DFT results

| Formula | Symmetry | Theory | Density of states N(E) averaged over approximately EF ± 0.2 eV [states/eV per atom] | DOS spin polarization near EF [%] | Largest local magnetic moment (spin contribution) [Bohr magnetons] |
|---|---|---|---|---|---|
| Sc2MnRh3 | P-3m1 | DFT-PBEsol | 0.293 | 23.10 | 3.719 |